Computed values

crystal  symmetry  theory  fully spin-polarised energy range at the top of the valence band [eV]  fully spin-polarised energy range at the bottom of the conduction band [eV]
Rb3LaNp2Te6  C2/m  r2SCAN+rVV10  0.93  0.28
Ca₆VO₈  I4/mmm, #139  r2SCAN+U  1.77  0.65
Fe₂Ti₃V(PO₄)₆  P1, #1  r2SCAN+U  2.51  0.15
RbPuSnSe₃  P2₁/m, #11  r2SCAN+rVV10  0.58  0.12
Rb₂Pu₃O₈(SeO₃)₂  P1̄, #2  r2SCAN+U  0.27  0.47
NaEuMo₂O₈  I4̄, #82  DFT (r2SCAN)  0.12  3.13
V₂O₃F  Cmcm, #63  r2SCAN+U  1.90  1.22
Ba₃Gd₂IrO₉  P3̄m1, #164  DFT (r2SCAN)  0.07  3.55
RbTiVBr6  C2/c  r2SCAN+U+rVV10  1.66  0.72
RbBa₂PuI₈  P2/m, #10  r2SCAN+U  0.15  1.76
Ra3Gd2MoO9  P-3m1  DFT (r2SCAN)  0.43  0.05
Mg30CrTiO32  P4/mmm  r2SCAN+U  0.05  0.16